First-principles data

Task: estimate the rVV10 result for triclinic C16H11IO (P1, no. 1) (remark: doubtful: the cell isn't fully relaxed).
Answer: cell volume (29 atoms) 313.0 Å³

Q: What does PET-OMat-S (machine-learned potential) give for tetragonal BiO6Pb2V (P4/mmm, no. 123) (remark: not the ground state)?
A: The unit cell volume is 147.5 Å³, the number of formula units Z is 1 and the volume per atom is 14.75 Å³.

Q: What does SevenNet-l3i5 (machine-learned potential) give for CuGaO2 (Cmmm)?
A: The unit cell volume (16 atoms) is 205.7 Å³ and the volume per atom is 12.86 Å³.

Q: What does PBEsol give for monoclinic CHf4O (P2_1/c, no. 14)?
A: The conventional cell volume is 184.8 Å³ and the number of atoms in the cell is 12.

Task: estimate the r²SCAN+rVV10 result for monoclinic Au2IrSe6W (C2/m, no. 12).
Answer: unit cell volume (Z = 4) 932.4 Å³ and volume per atom 23.31 Å³

Q: What does PBE give for wurtzite InN?
A: The unit-cell volume (Z = 2) is 65.92 Å³.

Task: estimate the r2SCAN result for trigonal CGaHfTi (P-3m1, no. 164).
Answer: unit-cell volume 119.8 Å³, number of atoms in the cell 8 and volume per atom 14.97 Å³

Q: What does r2SCAN give for tetragonal Ge3La2Ru4Zn (P-4m2, no. 115)?
A: The volume of the unit cell is 185.9 Å³, the number of formula units Z is 1 and the volume per atom is 18.59 Å³.

Task: estimate the r2SCAN result for Sr2NiB10 (Pbam).
Answer: unit cell volume (Z = 2) 272.7 Å³

Task: estimate the r²SCAN+SOC result for tetragonal CuPdPtSn (I-4m2, no. 119).
Answer: volume of the unit cell (Z = 2) 123.1 Å³

Q: What does r²SCAN+rVV10 give for orthorhombic AlFO (Pmmn, no. 59)?
A: The cell volume is 58.38 Å³ and the number of formula units Z is 2.

Q: What does PBE give for trigonal BN2Sc (P3m1, no. 156)?
A: The cell volume (Z = 1) is 41.26 Å³ and the volume per atom is 10.32 Å³.

Q: What does r2SCAN give for cubic BaLi2Sn (Fm-3m, no. 225)?
A: The volume of the unit cell (16 atoms) is 413.0 Å³ and the volume per atom is 25.81 Å³.

Task: estimate the PW91 result for D022 Al3Ti.
Answer: volume of the conventional unit cell 127.4 Å³, number of formula units Z 2 and volume per atom 15.93 Å³

Q: What does PBEsol give for monoclinic AgCl4K2Rb (P2/m, no. 10)?
A: The volume of the unit cell is 235.7 Å³ and the number of formula units Z is 1.

Q: What does MACE-MPA-0 (machine-learned potential) give for PdCoSi4 (R-3m)?
A: The volume of the unit cell (hexagonal axes, 36 atoms) is 523.3 Å³ and the volume per atom is 14.54 Å³.

Q: What does r2SCAN give for Fe2GaNi inverse Heusler alloy?
A: The conventional cell volume is 187.4 Å³ and the number of atoms in the cell is 16.

Task: estimate the PET-OMat-S (machine-learned potential) result for Ti3MoPd2 (P-3m1).
Answer: cell volume 189.2 Å³, number of formula units Z 2 and volume per atom 15.76 Å³

Q: What does PET-OMat-S (machine-learned potential) give for WTi2O6 (C2)?
A: The unit cell volume (Z = 2) is 391.2 Å³.

Q: What does PET-OMat-S (machine-learned potential) give for BaIr2As2 (I4/mmm)?
A: The volume of the conventional unit cell (10 atoms) is 219.0 Å³.

Q: What does PBE give for trigonal H6La2Rb3 (P-3m1, no. 164)?
A: The cell volume (11 atoms) is 269.2 Å³ and the volume per atom is 24.47 Å³.

Q: What does HSE03 give for rhombohedral Hf2Mn3Nb (R-3m, no. 166) (remark: doubtful)?
A: The volume of the conventional unit cell (hexagonal axes, Z = 3) is 327.4 Å³.

Q: What does r²SCAN-L give for MoF5 (C2/m)?
A: The cell volume V is 697.4 Å³, the number of atoms in the cell is 48 and the volume per atom is 14.53 Å³.

Q: What does LDA give for Y2GeBr2 (C2/m)?
A: The unit cell volume (Z = 2) is 267.5 Å³ and the volume per atom is 26.75 Å³.